Simulation summary

Zn3Mg3S2Se4 in P3m1; DFT (PBEsol); unit cell volume: 276.7 Å³; number of atoms in the cell: 12
Cu4Cr2La in I4/mcm; DFT (PBE); volume of the conventional unit cell (28 atoms): 471.2 Å³
KSi2O3N in P2_1; r2SCAN meta-GGA; volume of the unit cell: 205.7 Å³; number of formula units Z: 2; volume per atom: 14.69 Å³
Hf3ZrC4 in I4/mmm; r2SCAN meta-GGA; cell volume V (16 atoms): 202.2 Å³